LiCuPaS3 (space group P21/m, #11) | r²SCAN | calculated minimum direct energy gap 0.34 eV | bandgap calculated with spin–orbit coupling (SOC) 0.15 eV
K3ScU2S6 (space group C2/m, #12) | r2SCAN+rVV10 | net spin moment 0.50 μ_B/atom
SrCaMgAsP (space group Cmc21) | r2SCAN with spin–orbit coupling | intrinsic thermopower at 900 K with a scattering rate proportional to the density of states -645 μV K⁻¹
Cd5TeS4 (space group I-4m2) | r2SCAN+rVV10 | effective hole mass parallel to the ab plane 0.41 m_e
SrLu2F8 (space group C2/m, #12) | r²SCAN | E_hull 10 meV per atom | E_coh 5.95 eV per atom | calculated density 7.01 g/cm^3
WC-type tantalum(III) nitride | r²SCAN | calculated density 15.03 g/cm^3 | energy relative to competing phases 22 meV per atom | E_coh 7.71 eV per atom | DOS at E_F 0.03 per eV per atom [experiment: TaN (hexagonal): density = 14.36 g/cm³ (X-ray density); TaN (hexagonal, P-62m): cohesive energy = 7.8 eV per atom (atomization enthalpy at 298 K, thermochemical cycle)]
dibismuth tritelluride (space group P-3m1, #164), CB electrons | r2SCAN with spin–orbit coupling (remark: The undoped crystal's own electrons and holes change the coefficient by 10 μV/K or more up to 10¹⁸ per cm³ at 300 K, up to 10¹⁹ at 600 K and up to 10²⁰ at 900 K, and the second set's often at heavier doping and lower temperature too. Those values hang on the gap, and on giving electrons and holes the same relaxation time. r2SCAN usually makes a gap too narrow. HSE06 gives these bands a gap of 0.11 eV) | 300 K Seebeck coefficient when doped to 1e+18 carriers per cubic centimeter -130 μV K⁻¹ | 300 K Seebeck coefficient when doped to 1e+19 carriers per cubic centimeter -156 μV K⁻¹ | 300 K Seebeck coefficient when doped to 1e+20 carriers per cubic centimeter -39 μV K⁻¹
Ba2SrSeO6 (space group Fm-3m, #225), cell parameters taken from Ba2CaSeO6 | G0W0+BSE | electron–hole binding energy of the lowest direct excitonic state 1.105 eV | refractive index at 589 nm including excitonic effects 1.953
CaAu2Cl8 (space group C2/c, #15) | r2SCAN+rVV10 | Bader partial charge averaged over Ca sites 1.60 e | Bader partial charge averaged over Au sites 0.84 e | Bader partial charge averaged over Cl sites -0.41 e
MnCoRuZn (space group F-43m, #216) | r²SCAN | Drude plasma frequency 2.39 eV | root mean square (RMS) electron velocity on the Fermi surface 1.76 ×10⁵ m/s | resistivity–mean free path product (ρλ) 17.1 ×10⁻¹⁶ Ω m²
NiPdCu2 (space group P4/mmm, #123) | r²SCAN | Im ε_inter at ħω = 0.5 eV 78 | Im ε_inter at ħω = 0.75 eV 45 | Im ε_inter at ħω = 1 eV 39 | Im ε_inter at ħω = 1.25 eV 33 | Im ε_inter at ħω = 1.5 eV 28 | Im ε_inter at ħω = 2 eV 18
RbZn4P3 (space group P4/mmm, #123), mobile holes (h⁺) | r2SCAN with spin–orbit coupling (remark: The undoped crystal's own electrons and holes change the coefficient by 10 μV/K or more up to 10¹⁹ per cm³ at 600 K and up to 10²⁰ at 900 K, and the second set's often at heavier doping and lower temperature too. Those values, of which some even have their sign reversed, hang on the gap, and on giving electrons and holes the same relaxation time. r2SCAN usually makes a gap too narrow. HSE06 gives these bands a gap of 0.96 eV) | maximum PF/τ at room temperature 17 ×10¹⁰ W/(m K² s) | maximum PF/τ at 600 K 38 ×10¹⁰ W/(m K² s) | maximum PF/τ at 900 K 57 ×10¹⁰ W/(m K² s)